Computed values

Crystal	Space group	Method	Result	expt.
Y₂MgC	P6₃/mmc	r²SCAN	rigidity modulus 28.9 GPa; elastic modulus 73.5 GPa; lateral contraction ratio ν 0.27; density 3.71 g/cc; modulus of hydrostatic compression 53.2 GPa; universal anisotropic index 1.4	-
Rb₇Th₂PSe₁₀	Cm	r2SCAN+rVV10	rigidity modulus 8 GPa; elastic modulus 22 GPa	-
defect chalcopyrite ZnAl₂Se₄	-	r2SCAN+rVV10	rigidity modulus 28 GPa; elastic modulus 71 GPa	-
AsSe₂	C2	r2SCAN+rVV10	rigidity modulus 9.5 GPa; elastic modulus 24.4 GPa; lateral contraction ratio ν 0.29; density 4.87 g/cc; modulus of hydrostatic compression 14.2 GPa; universal anisotropic index 4.1	-
Pd9AlSn2	P4/mmm	r²SCAN	rigidity modulus 50.2 GPa; elastic modulus 137 GPa; lateral contraction ratio ν 0.37; density 10.9 g/cc; modulus of hydrostatic compression 171 GPa; universal anisotropic index 1.4	-
ZnTe	Cmcm	r2SCAN+rVV10	rigidity modulus 21.9 GPa; elastic modulus 55.3 GPa; lateral contraction ratio ν 0.26; density 6.60 g/cc; modulus of hydrostatic compression 30.5 GPa; universal anisotropic index 2.0	ZnTe (F-43m): shear modulus 23.5 GPa, Young's modulus 61.1 GPa, Poisson's ratio 0.3, density 5.636 g/cm³ (300 K), bulk modulus 50.9 GPa
FrP₃O₈	P3̄	r²SCAN	rigidity modulus 41.4 GPa; elastic modulus 98.1 GPa; lateral contraction ratio ν 0.19; density 4.32 g/cc; modulus of hydrostatic compression 48.8 GPa; universal anisotropic index 1.3	-
Mn₂Ga₅	P4/mbm	r²SCAN	rigidity modulus 60 GPa; elastic modulus 145 GPa	-
La₂Rh₂PdSi₃	Amm2	r²SCAN	rigidity modulus 62.4 GPa; elastic modulus 161 GPa; lateral contraction ratio ν 0.29; density 7.32 g/cc; modulus of hydrostatic compression 129 GPa; universal anisotropic index 0.14	-
La₃Ag	P4/mmm	r²SCAN	rigidity modulus 14 GPa; elastic modulus 37 GPa	-
La₂SiO₅	P2₁/c	r²SCAN	rigidity modulus 45 GPa; elastic modulus 117 GPa	-
hcp Tb	P6₃/mmc	r²SCAN	rigidity modulus 26.6 GPa; elastic modulus 65.5 GPa; lateral contraction ratio ν 0.23; density 8.08 g/cc; modulus of hydrostatic compression 40.7 GPa; universal anisotropic index 0.02	shear modulus 22.85 GPa (α, hcp), Young's modulus 55.7 GPa (hcp, 298 K), Poisson's ratio 0.261 (derived from other measured elastic data), density 8.253 g/cm³ (α, hcp Mg type, calculated from lattice constants), bulk modulus 39.9 GPa (α, hcp, isothermal)